With derived from HSE06, and from the study of doping limits (r2SCAN+rVV10, against HSE06's band edges), we obtain for ZnGeAsP (Cc) a separation of the n-type and p-type Fermi-level pinning energies of 1.46 eV.